formula, space group, theory, remark, Curie-Weiss temperature θCW [K], experimental value
KVBrCl4, C2/m, r²SCAN+U+rVV10, "Some of its fitted couplings may be false, so none of these values can be relied on", 2.8, -
cesium manganese tribromide, P63/mmc, r²SCAN+U+rVV10, -, -105, Curie-Weiss temperature = -167 K (hexagonal)
KPdAlF6, P312, DFT (r2SCAN), -, -2.8, -
Sr2VS4, P21/m, r²SCAN+rVV10, "Some of its fitted couplings may be false, so none of these values can be relied on", -11, -
VIrPtZn, P4mm, DFT (r2SCAN), -, 303, -
ScAlV2O6, P1, r²SCAN+U, -, 59, -
manganese mononitride, P-1, DFT (r2SCAN), -, -1160, -
MnAs2O6, P-31m, r²SCAN+U, -, -22, -
Sc5Ga2Sn, I4/mcm, DFT (r2SCAN), -, 31, -
ZrCr2Al4, I4/mmm, DFT (r2SCAN), -, -1660, -
nickel fluosilicate, R-3, r²SCAN+U, -, -0.45, -
CsBaCrF6, Imma, r²SCAN+U, -, 0.76, -